Ra2LaAmO6 (space group No. 87) was studied in r²SCAN, where its energy above the ground-state hull equals 0.0 meV atom⁻¹, its E_coh equals 5.69 eV atom⁻¹, its theoretical density equals 8.63 g cm⁻³ and its formation energy with SOC equals -3.130 eV atom⁻¹. W substituting for Pd in MoSi2-type Ti2Pd (space group I4/mmm) (1 in 9) was studied in r²SCAN, where its lattice constant a equals 3.106 Å, its c equals 9.904 Å, its average nearest-neighbor distance at the 8-coordinate dopant site equals 2.706 Å and its relative change in volume per atom equals -0.044 %. La2CuMnO6 (space group No. 12) was studied in r2SCAN+U, where its m_h* (⊥ bc plane) equals 0.39 m₀, its m*_h,∥c equals 4.0 m₀ and its hole effective mass along b equals 4.2 m₀. A random substitutional alloy of InAlN (In fraction 0.633) (space group No. 186) was studied in HSE06, where its theoretical energy gap equals 1.94 eV. The 193Ir Mössbauer spectrum of Ti4MoIr5 (space group P4/mmm) was studied in r²SCAN, where its mean IS (vs. metallic Ir) equals 1.26 mm/s. Within r2SCAN + SOC, hole carriers in LiCl·H2O (space group No. 63) is found to have a S (300 K, doping 1e+18 cm⁻³) of 731 μV/K, a S (300 K, doping 1e+19 cm⁻³) of 534 μV/K, a S (300 K, doping 1e+20 cm⁻³) of 340 μV/K and a S (300 K, doping 1e+21 cm⁻³) of 168 μV/K. HoSeF (space group No. 62) (temperature: 600 K) was studied in r²SCAN, where its phonon frequency at 50% of cumulative κ_lat (grain size 100 nm) equals 52 1/cm and its phonon frequency at 90% of cumulative κ_lat (grain size 100 nm) equals 141 1/cm. Mn2ZnGa (space group No. 225) was studied in PET-OMat-S (machine-learned potential), where its E_f equals -0.05 eV atom⁻¹. Within MS0, CdMg7S6Se2 (space group No. 156) is found to have a conduction-band effective mass of 0.34 m₀. La5As2O10Br (space group No. 12) was studied in r²SCAN, where its average Bader volume of La equals 19.1 Å^3, its average Bader volume of As equals 15.4 Å^3, its average Bader volume of O equals 14.7 Å^3 and its average Bader volume of Br equals 33.2 Å^3. Sr3YPt8 (space group No. 160) was studied in r²SCAN, where its atomic volume equals 19.6 Å^3/atom. Ba2MnAs2 (space group No. 72) (temperature: 300 K) was studied in r2SCAN+rVV10, where its size of cubic forces relative to harmonic forces in per cent for classical thermal motion equals 19, its percentage contribution of four-phonon processes to the scattering of heat-carrying phonons equals 6 and its percentage of κ_lat carried by phonon coherences equals 6.